NiRh5Pt4 (P4/mmm) by DFT-r2SCAN → nickel electric field gradient (Vzz) 0.41 ×10²¹ V/m², EFG asymmetry (Ni) 0.00, absolute value of the nuclear quadrupole coupling constant of nickel 1.62 MHz, highest nuclear quadrupole resonance frequency of nickel 0.811 MHz
Cu8ZrSc3 (#156) by DFT-r2SCAN → zirconium electric field gradient (Vzz) -1.22 ×10²¹ V/m², EFG asymmetry (Zr) 0.00, absolute value of the nuclear quadrupole coupling constant of zirconium 5.17 MHz, highest nuclear quadrupole resonance frequency of zirconium 1.55 MHz
monoclinic InKRb2F6 by DFT-r2SCAN → rubidium electric field gradient (Vzz) -2.23 ×10²¹ V/m², EFG asymmetry (Rb) 0.36, absolute value of the nuclear quadrupole coupling constant of rubidium 7.20 MHz, highest nuclear quadrupole resonance frequency of rubidium 3.68 MHz, potassium electric field gradient (Vzz) 0.33 ×10²¹ V/m², EFG asymmetry (K) 0.62
Sr3Ag3In (C2/m) by DFT-r2SCAN → indium electric field gradient (Vzz) -8.49 ×10²¹ V/m², EFG asymmetry (In) 0.89, absolute value of the nuclear quadrupole coupling constant of indium 159 MHz, highest nuclear quadrupole resonance frequency of indium 24.6 MHz
ScLiK2P2 (#72) by r²SCAN+rVV10 → potassium electric field gradient (Vzz) -0.67 ×10²¹ V/m², EFG asymmetry (K) 0.35, absolute value of the nuclear quadrupole coupling constant of potassium 0.984 MHz, highest nuclear quadrupole resonance frequency of potassium 0.502 MHz, lithium electric field gradient (Vzz) 0.106 ×10²¹ V/m², EFG asymmetry (Li) 0.45
In2Pd7Ba3 (#166) by DFT-r2SCAN → indium electric field gradient (Vzz) -13.8 ×10²¹ V/m², EFG asymmetry (In) 0.00, absolute value of the nuclear quadrupole coupling constant of indium 258 MHz, highest nuclear quadrupole resonance frequency of indium 43.0 MHz
InNaGeTe4 (#82) by r²SCAN+rVV10 → sodium electric field gradient (Vzz) 0.79 ×10²¹ V/m², EFG asymmetry (Na) 0.00, absolute value of the nuclear quadrupole coupling constant of sodium 1.99 MHz, highest nuclear quadrupole resonance frequency of sodium 0.994 MHz, indium electric field gradient (Vzz) 9.57 ×10²¹ V/m², EFG asymmetry (In) 0.00
CuLi4At5 (#160) by r²SCAN+rVV10 → copper electric field gradient (Vzz) -0.52 ×10²¹ V/m², EFG asymmetry (Cu) 0.00, absolute value of the nuclear quadrupole coupling constant of copper 2.76 MHz, highest nuclear quadrupole resonance frequency of copper 1.38 MHz
Rh4BaB (#191) by DFT-r2SCAN → boron electric field gradient (Vzz) -0.40 ×10²¹ V/m², EFG asymmetry (B) 0.00, absolute value of the nuclear quadrupole coupling constant of boron 0.394 MHz, highest nuclear quadrupole resonance frequency of boron 0.197 MHz
LaRb3Br6 (#14) by r²SCAN+rVV10 → lanthanum electric field gradient (Vzz) -1.50 ×10²¹ V/m², EFG asymmetry (La) 0.96, absolute value of the nuclear quadrupole coupling constant of lanthanum 7.49 MHz, highest nuclear quadrupole resonance frequency of lanthanum 1.45 MHz
Zr3PdZn3 (Imm2) by DFT-r2SCAN → palladium electric field gradient (Vzz) 11.0 ×10²¹ V/m², EFG asymmetry (Pd) 0.43, absolute value of the nuclear quadrupole coupling constant of palladium 175 MHz, highest nuclear quadrupole resonance frequency of palladium 50.9 MHz
Ir2Ni15Y2 (#166) by DFT-r2SCAN → yttrium electric field gradient (Vzz) -0.20 ×10²¹ V/m², EFG asymmetry (Y) 0.00